Compound; Space group; Case; Functional; Remark; Result
cubic CsK2Sb; -; positive charge carriers (holes); r2SCAN + spin-orbit coupling; -; "Seebeck coefficient at 300 K (doping 1e+18 per cm³) 660 μV/K; Seebeck coefficient at 300 K (doping 1e+19 per cm³) 463 μV/K; Seebeck coefficient at 300 K (doping 1e+20 per cm³) 269 μV/K; Seebeck coefficient at 300 K (doping 1e+21 per cm³) 92 μV/K"
Zn2Ga2O5; #160; positive charge carriers (holes); r2SCAN + spin-orbit coupling; -; "Seebeck coefficient at 300 K (doping 1e+18 per cm³) 703 μV/K; Seebeck coefficient at 300 K (doping 1e+19 per cm³) 505 μV/K; Seebeck coefficient at 300 K (doping 1e+20 per cm³) 310 μV/K; Seebeck coefficient at 300 K (doping 1e+21 per cm³) 130 μV/K"
AgInTeSe; I212121; holes; HSE06 + spin-orbit coupling; -; "Seebeck coefficient at 300 K (doping 1e+18 per cm³) 462 μV/K; Seebeck coefficient at 300 K (doping 1e+19 per cm³) 274 μV/K; Seebeck coefficient at 300 K (doping 1e+20 per cm³) 117 μV/K; Seebeck coefficient at 300 K (doping 1e+21 per cm³) 36 μV/K"
AgIn3P2Te2; #115; negative charge carriers (e⁻); r2SCAN + spin-orbit coupling; The undoped crystal's own electrons and holes change the coefficient by 10 μV/K or more up to 10¹⁸ per cm³ at 600 K and up to 10¹⁹ at 900 K, and the second set's often at heavier doping and lower temperature too. Those values hang on the gap, and on giving electrons and holes the same relaxation time. r2SCAN usually makes a gap too narrow. HSE06 gives these bands a gap of 0.60 eV; "Seebeck coefficient at 300 K (doping 1e+18 per cm³) -145 μV/K; Seebeck coefficient at 300 K (doping 1e+19 per cm³) -50 μV/K"
Rb2(H3PO4)(SeO4); Pc; holes; r2SCAN + spin-orbit coupling; The holes are so heavy that they may hop rather than move in bands, which the calculation assumes; "Seebeck coefficient at 300 K (doping 1e+18 per cm³) 732 μV/K; Seebeck coefficient at 300 K (doping 1e+19 per cm³) 534 μV/K; Seebeck coefficient at 300 K (doping 1e+20 per cm³) 335 μV/K; Seebeck coefficient at 300 K (doping 1e+21 per cm³) 137 μV/K"
SrMgZnF6; #163; positive charge carriers (holes); HSE06 + spin-orbit coupling; The holes are so heavy that they may hop rather than move in bands, which the calculation assumes; "Seebeck coefficient at 300 K (doping 1e+18 per cm³) 815 μV/K; Seebeck coefficient at 300 K (doping 1e+19 per cm³) 617 μV/K; Seebeck coefficient at 300 K (doping 1e+20 per cm³) 419 μV/K; Seebeck coefficient at 300 K (doping 1e+21 per cm³) 223 μV/K"
Ca2CdP2; #36; positive charge carriers (holes); HSE06 + spin-orbit coupling; -; "Seebeck coefficient at 300 K (doping 1e+18 per cm³) 427 μV/K; Seebeck coefficient at 300 K (doping 1e+19 per cm³) 238 μV/K; Seebeck coefficient at 300 K (doping 1e+20 per cm³) 104 μV/K; Seebeck coefficient at 300 K (doping 1e+21 per cm³) 50 μV/K"
SrWN3; #1; positive charge carriers (holes); r2SCAN + spin-orbit coupling; The undoped crystal's own electrons and holes change the coefficient by 10 μV/K or more up to 10¹⁸ per cm³ at 900 K, and the second set's often at heavier doping and lower temperature too. Those values hang on the gap, and on giving electrons and holes the same relaxation time. r2SCAN usually makes a gap too narrow. HSE06 gives these bands a gap of 1.92 eV; "Seebeck coefficient at 300 K (doping 1e+18 per cm³) 680 μV/K; Seebeck coefficient at 300 K (doping 1e+19 per cm³) 482 μV/K; Seebeck coefficient at 300 K (doping 1e+20 per cm³) 286 μV/K; Seebeck coefficient at 300 K (doping 1e+21 per cm³) 104 μV/K"
ZnCN2; #166; negative charge carriers (e⁻); r2SCAN + spin-orbit coupling; -; "Seebeck coefficient at 300 K (doping 1e+18 per cm³) -541 μV/K; Seebeck coefficient at 300 K (doping 1e+19 per cm³) -344 μV/K; Seebeck coefficient at 300 K (doping 1e+20 per cm³) -160 μV/K; Seebeck coefficient at 300 K (doping 1e+21 per cm³) -44 μV/K"
Ag2Ga2TeSe3; #5; positive charge carriers (holes); r2SCAN + spin-orbit coupling; The undoped crystal's own electrons and holes change the coefficient by 10 μV/K or more up to 10¹⁸ per cm³ at 900 K, and the second set's often at heavier doping and lower temperature too. Those values hang on the gap, and on giving electrons and holes the same relaxation time. r2SCAN usually makes a gap too narrow. HSE06 gives these bands a gap of 1.29 eV; "Seebeck coefficient at 300 K (doping 1e+18 per cm³) 411 μV/K; Seebeck coefficient at 300 K (doping 1e+19 per cm³) 230 μV/K; Seebeck coefficient at 300 K (doping 1e+20 per cm³) 113 μV/K; Seebeck coefficient at 300 K (doping 1e+21 per cm³) 56 μV/K"
marcasite-type FeSe2; -; positive charge carriers (holes); r2SCAN + spin-orbit coupling; The undoped crystal's own electrons and holes change the coefficient by 10 μV/K or more up to 10¹⁸ per cm³ at 600 K and up to 10¹⁹ at 900 K, and the second set's often at heavier doping and lower temperature too. Those values hang on the gap, and on giving electrons and holes the same relaxation time. r2SCAN usually makes a gap too narrow; "Seebeck coefficient at 300 K (doping 1e+18 per cm³) 525 μV/K; Seebeck coefficient at 300 K (doping 1e+19 per cm³) 330 μV/K; Seebeck coefficient at 300 K (doping 1e+20 per cm³) 155 μV/K; Seebeck coefficient at 300 K (doping 1e+21 per cm³) 80 μV/K"
LaY2In3Te6; #12; positive charge carriers (holes); HSE06 + spin-orbit coupling; -; "Seebeck coefficient at 300 K (doping 1e+18 per cm³) 256 μV/K; Seebeck coefficient at 300 K (doping 1e+19 per cm³) 97 μV/K; Seebeck coefficient at 300 K (doping 1e+20 per cm³) 26 μV/K"